DFT (r2SCAN) predicts that the (010) surface of AlC4TiV2 (C2/m) (thickness t = 4.4 Å) has a calculated bandgap of 0.00 eV.